First-principles data

r²SCAN gives Ba2SrSi6O12N2 (P-3, #147) a 2p-projected electron count per N site in the occupied bands of 4.7 and an occupied N 2p band centre relative to the VBM of -3.17 eV.